DFT results

Mg2Zr2Zn15 (R-3m, #166) by r2SCAN => ⟨q_Bader⟩(Mg) 1.52 e, ⟨q_Bader⟩(Zr) 1.34 e, ⟨q_Bader⟩(Zn) -0.38 e
CsTmS2 (R-3m, #166) by r²SCAN+rVV10 => ⟨q_Bader⟩(Cs) 0.78 e, ⟨q_Bader⟩(Tm) 1.99 e, ⟨q_Bader⟩(S) -1.39 e
Zr5Mn4Pt (P4/mmm) by r2SCAN => ⟨q_Bader⟩(Zr) 1.07 e, ⟨q_Bader⟩(Mn) -0.90 e, ⟨q_Bader⟩(Pt) -1.78 e
Tl2Ni3S4 (Fmmm, #69) by r2SCAN => ⟨q_Bader⟩(Tl) 0.61 e, ⟨q_Bader⟩(Ni) 0.50 e, ⟨q_Bader⟩(S) -0.68 e
WRuB (Pnma, #62) by r2SCAN => ⟨q_Bader⟩(W) 0.84 e, ⟨q_Bader⟩(Ru) -0.29 e, ⟨q_Bader⟩(B) -0.55 e
NbMnCo4 (F-43m, #216) by r2SCAN => ⟨q_Bader⟩(Nb) 1.13 e, ⟨q_Bader⟩(Mn) 0.49 e, ⟨q_Bader⟩(Co) -0.40 e
La7Ru2Sn2 (Imm2, #44) by r2SCAN => ⟨q_Bader⟩(La) 1.07 e, ⟨q_Bader⟩(Ru) -1.90 e, ⟨q_Bader⟩(Sn) -1.83 e
Th2Cu4GaSi3 (P-4m2, #115) by r2SCAN => ⟨q_Bader⟩(Th) 1.79 e, ⟨q_Bader⟩(Cu) -0.48 e, ⟨q_Bader⟩(Ga) -0.11 e, ⟨q_Bader⟩(Si) -0.52 e